{"formula": "Ge2Te3", "sg": "C2/m", "xc": "rev-vdW-DF2", "magnetic moment [μB per formula unit]": 0.00}